Computed values

DFT-r2SCAN predicts that Bi<sub>2</sub>Ba<sub>2</sub>O<sub>5</sub> (P2<sub>1</sub>/c) has an energy above hull (E<sub>hull</sub>) of 0.0 meV per atom, a cohesive energy (E<sub>coh</sub>) of 4.63 eV per atom, a crystallographic density D<sub>x</sub> of 7.56 g cm⁻³ and a formation energy E<sub>f</sub> calculated with spin–orbit coupling (SOC) of -2.009 eV per atom.